DFT results

[r²SCAN+rVV10] trigonal Na4La2Br9 [P-3c1]: La magnetic moment = 0.23 μB
[r²SCAN+rVV10] monoclinic AgMnTe2 [P2_1/m]: modulus of elasticity in shear = 13.5 GPa, Young's modulus of elasticity = 36.4 GPa, Poisson's ratio = 0.35, D_calc = 6.67 g cm⁻³, bulk modulus = 38.2 GPa, universal anisotropic index = 1.2
[HSE] monoclinic NdPaC2 [P2/m] (remark: 4f moments left out; the magnetic order is undecided): maximum on-site magnetic moment = 0.07 μB, saturation magnetisation μ_0M_s = 0.05 T
[r²SCAN] tetragonal Ti2MnFeIr2Al2 [P-4m2]: calculated energy gap including spin-orbit interaction = 0.00 eV
[r²SCAN] CrB-type ZrAl [Cmcm], (001) surface, ending in ZrAl over ZrAl: WF = 3.8 eV
[r²SCAN] tetragonal La5Sn2Bi [I4/mcm]: Sn magnetic moment = -0.07 μB, Bi magnetic moment = -0.04 μB
[OFR2] InGa2Al3P6 [P3m1], neutral Al-on-In antisite, 48-atom cell, from the pure elements (remark: doubtful: it includes the strain energy of another functional's geometry): E_form = -0.9 eV
[r²SCAN] trigonal Pb2(BO3)Br [P321]: electric field gradient Vzz at Pb = -26.6 ×10²¹ V/m², asymmetry parameter of the electric field gradient at Pb = 0.00, electric field gradient Vzz at B = 2.66 ×10²¹ V/m², asymmetry parameter of the electric field gradient at B = 0.00, magnitude of CQ(B) = 2.61 MHz, highest ν_NQR(B) = 1.31 MHz
[r²SCAN+rVV10] monoclinic GeIrSe4 [C2/m]: modulus of elasticity in shear = 17.9 GPa, Young's modulus of elasticity = 48.1 GPa, Poisson's ratio = 0.34, D_calc = 7.41 g cm⁻³, bulk modulus = 42.6 GPa, universal anisotropic index = 9.3
[r²SCAN] tetragonal Ba5Pt2Ag [I4/mcm]: ε″ (interband, 3 eV) = 6.2, ε″ (interband, 5 eV) = 3.5
[r²SCAN] tetragonal Ca2CuO2F2 [I4/mmm], temperature: 600 K: phonon frequency below which 50% of the heat is carried for a grain size of 100 nm = 141 cm^-1, phonon frequency below which 90% of the heat is carried for a grain size of 100 nm = 318 cm^-1
[HSE] sulvanite Cu3NbTe4, substitutional F on the Te site (remark: further charges may be stable): (0/+) thermodynamic transition level above the valence band edge = 1.01 eV, donor ionization energy (0/+) = 0.52 eV